First-principles data

At the r2SCAN+U level, VSb(PO₄)₂ (#11) (calculated at 600 K) shows a lattice thermal conductivity of 1.9 W/(m K), an isotopically pure lattice thermal conductivity of 1.9 W/(m K), a lattice thermal conductivity in 100 nm grains of 1.6 W/(m K), a lattice thermal diffusivity of 0.67 mm²/s, an isochoric heat capacity of 2.77 MJ/(m³ K) and a heat capacity weighted anharmonic linewidth percent of frequency of 4.6.

At the r2SCAN level, RhPt2Ag (R-3m) shows an absorption of a small sphere in water (400 to 700 nm) of 14 μm²/μm³ and an absorption of a small sphere in water (700 to 1350 nm) of 2.3 μm²/μm³.

According to mBEEF, AuBiTe (#15) (under biaxial strain of +2.4% in the (001) plane) has a calculated band gap of 0.30 eV.

At the r2SCAN level, Mo2Rh3Ir3 (Amm2) shows a colour CIELAB (L*) of 84, a colour CIELAB (a*) of 1, a colour CIELAB (b*) of -2 and a colour CIELAB (C*) of 2.

At the r2SCAN level, LiCu₂Ge (#225) shows a shear modulus of 44.9 GPa, a Young's modulus of 118 GPa, a Poisson ratio of 0.31, a density of 6.91 g/cm³, a hydrostatic bulk modulus of 103 GPa and a universal anisotropy index of 4.7.

At the r2SCAN level, CeRh₂As₂ (#129) shows a permittivity at 633 nm (ε1) of -0.24 and a permittivity at 633 nm (ε2) of 16.

At the r2SCAN level, Li₃TiF₈ (#63) shows an other spins edge below the valence band top of 0.05 eV and an other spins edge above the conduction band bottom of 3.22 eV.

According to r2SCAN+rVV10, C₅H₉NO₂PbS (#4) has a bulk over shear modulus of 1.99, a longitudinal sound speed of 3.29 km/s, a transverse sound speed of 1.80 km/s, a mean sound speed of 2.01 km/s, a Debye temperature of 281 K and a minimum lattice thermal conductivity of 0.84 W/(m K).